Simulation summary

Crystal; Symmetry; Method; Result
Ca3Ni7B2; R-3m; r²SCAN; "ω_p (E ∥ a) 1.8 eV; plasma frequency ω_p along c 2.9 eV"
ScZr3Sn2C2; P3m1; r²SCAN; "ω_p (E ∥ a) 4.7 eV; plasma frequency ω_p along c 2.7 eV"
DyIr2Si2; I4/mmm; r²SCAN; "ħω_p 4.5 eV; RMS Fermi speed 0.57 ×10⁶ m/s; spin-summed Fermi-level DOS 0.40 per eV per atom; electron-phonon coupling parameter λ_ep 0.35; electron-phonon coupling parameter for transport 0.36; phonon energy at 50% of the integrated transport EPC strength λ_tr 13 meV"
D024 TiPd3; P63/mmc; r²SCAN; "ħω_p 2.3 eV; RMS Fermi speed 0.29 ×10⁶ m/s; spin-summed Fermi-level DOS 0.37 per eV per atom; electron-phonon coupling parameter λ_ep 0.22; electron-phonon coupling parameter for transport 0.22; phonon energy at 50% of the integrated transport EPC strength λ_tr 19 meV"
MoRu7; P-6m2; r²SCAN; "ħω_p 6.2 eV; RMS Fermi speed 0.49 ×10⁶ m/s; logarithmic average phonon frequency ω_log 23 meV; α²F(ω)/ω-weighted RMS phonon energy 24 meV; product λ⟨ω²⟩ of electron-phonon coupling strength and mean-square phonon energy 310 meV²; phonon energy at 50% of the integrated e-ph coupling strength λ 23 meV"
ZrRhIn5; P4/mmm; r²SCAN; "ω_p (E ∥ a) 5.5 eV; plasma frequency ω_p along c 3.6 eV"
ErNi2Ge2; I4/mmm; r²SCAN; "ω_p (E ∥ a) 4.5 eV; plasma frequency ω_p along c 5.8 eV"
BaZnIn2Sn; I4mm; r²SCAN; "ħω_p 3.4 eV; RMS Fermi speed 0.76 ×10⁶ m/s; spin-summed Fermi-level DOS 0.21 per eV per atom; electron-phonon coupling parameter λ_ep 0.30; electron-phonon coupling parameter for transport 0.31; phonon energy at 50% of the integrated transport EPC strength λ_tr 8.7 meV"
ThPd2Si2; I4/mmm; PBEsol+SOC; "ħω_p 4.8 eV; RMS Fermi speed 0.58 ×10⁶ m/s; spin-summed Fermi-level DOS 0.45 per eV per atom; electron-phonon coupling parameter λ_ep 0.37; electron-phonon coupling parameter for transport 0.37; phonon energy at 50% of the integrated transport EPC strength λ_tr 12 meV"
SrGa4; I4/mmm; r²SCAN; "ħω_p 4.8 eV; RMS Fermi speed 1.03 ×10⁶ m/s; logarithmic average phonon frequency ω_log 11 meV; α²F(ω)/ω-weighted RMS phonon energy 15 meV; product λ⟨ω²⟩ of electron-phonon coupling strength and mean-square phonon energy 75 meV²; phonon energy at 50% of the integrated e-ph coupling strength λ 12 meV"
FePd8; I4/mmm; GGA-PBEsol; "spin-resolved plasma frequency (majority channel) 4.6 eV; N(E_F) for majority spin 0.40 per eV per atom; majority-spin electron–phonon coupling constant λ 0.14; spin-resolved λ_tr for the majority channel 0.15; ħω_p (minority spin) 3.5 eV; density of states at the Fermi energy in the minority spin channel 0.75 per eV per atom"
Hf6NiSb2; P-62m; r²SCAN; "ħω_p 3.3 eV; RMS Fermi speed 0.39 ×10⁶ m/s; spin-summed Fermi-level DOS 0.56 per eV per atom; electron-phonon coupling parameter λ_ep 0.36; electron-phonon coupling parameter for transport 0.45; phonon energy at 50% of the integrated transport EPC strength λ_tr 12 meV"
Y2PdPt3Al2; P3m1; PBEsol+SOC; "ω_p (E ∥ a) 4.7 eV; plasma frequency ω_p along c 3.2 eV"
CeRh3; Pm-3m; PBEsol+SOC; "ħω_p 5.5 eV; RMS Fermi speed 0.48 ×10⁶ m/s; spin-summed Fermi-level DOS 0.78 per eV per atom; electron-phonon coupling parameter λ_ep 0.29; electron-phonon coupling parameter for transport 0.31; phonon energy at 50% of the integrated transport EPC strength λ_tr 16 meV"
NiAs-type CuSn; P63/mmc; r²SCAN; "ω_p (E ∥ a) 8.6 eV; plasma frequency ω_p along c 7.7 eV"
L12 LaPb3; Pm-3m; r²SCAN; "ħω_p 6.6 eV; RMS Fermi speed 0.86 ×10⁶ m/s; logarithmic average phonon frequency ω_log 7.0 meV; α²F(ω)/ω-weighted RMS phonon energy 7.9 meV; product λ⟨ω²⟩ of electron-phonon coupling strength and mean-square phonon energy 55 meV²; phonon energy at 50% of the integrated e-ph coupling strength λ 7.0 meV"